DFT results

Hf4SSeTe6 (Pm) by B1WC -> computed widest gap near the Fermi level 0.510 eV, computed gap between filled and empty levels 0.510 eV
CaB₂SiO₆ (R3̄, rhombohedral), S dopant on an O site (S_{O}), 16.7% S by hybrid DFT (HSE06) -> computed widest gap near the Fermi level 5.326 eV, computed gap between filled and empty levels 5.326 eV
Mg₂PdO₄ (Cmmm, orthorhombic), Cu dopant on a Pd site (Cu_{Pd}), 1 in 4 by DFT (r2SCAN) (remark: doubtful) -> computed widest gap near the Fermi level 0.655 eV